DFT results

La2CuRhO6 in R-3, rhombohedral by r²SCAN => rms displacement at 298 K (O, c) 0.111 Å, rms displacement at 298 K (O, perpendicular to c) 0.093 Å
Li6Nb2O7 in P-1, triclinic, V_O defect, site 2i at 0.0 0.48 0.23, in the growth that favours it most by r2SCAN with HSE06 band edges (remark: further charges may be stable; By its imaginary polar vibration the perfect crystal would distort at 0 K, and these numbers are for the undistorted form) => formation energy with Fermi level in mid gap 1.40 eV
C24H22CuN4O8 in P-1, triclinic by r2SCAN+rVV10 => energy above hull 179 meV/atom, cohesive energy 5.11 eV/atom, density 1.65 g/cm³
α-Mg2GeO4, Ge_i defect by r2SCAN with HSE06 band edges => transition level above valence band (+3/+2) 1.93 eV, transition level below conduction band (+3/+2) 3.55 eV, transition level above valence band (+2/0) 4.21 eV, transition level below conduction band (+2/0) 1.26 eV